Compound & Space group & Functional & Remark & Total spin moment [μB/formula unit] \\
\hline
HfVSeTe3 & Pm & r2SCAN+rVV10 & another spin order may be lower & 1.46 \\
CoIr$_{6}$Zn intermetallic & C2/m, No. 12 & r²SCAN & - & 0.00 \\
lead selenide Pb$_{6}$Se$_{5}$ & C2/m, No. 12 & r2SCAN+rVV10 & - & 0.00 \\
TlBO$_{3}$ & C2/c, No. 15 & r2SCANh & - & 0.00 \\
IrCo$_{7}$ intermetallic & P$\bar{6}$m2, No. 187 & PBEsol & - & 11.82 \\
CaCrN2 & P4/nmm & PBE & - & 0.00 \\
Sr3NbFe2Se9 & P-3m1 & OFR2 & another spin order may be lower & 7.04 \\
Fe$_{2}$CoPd intermetallic & Pmmm, No. 47 & RPBE & another spin order may be lower & 7.58 \\
Ti$_{2}$Ir$_{2}$Au$_{2}$Al intermetallic & I4/mmm, No. 139 & r²SCAN & the magnetic order is undecided & 0.00 \\
rubidium gold carbide RbAuC$_{4}$ & P6/mmm, No. 191 & r2SCAN+rVV10 & - & 0.00 \\
Li5Pt2P2 & R-3m & r²SCAN & - & 0.00 \\
Pb$_{4}$TeF$_{6}$ & R$\bar{3}$m, No. 166 & r2SCAN+rVV10 & - & 0.00 \\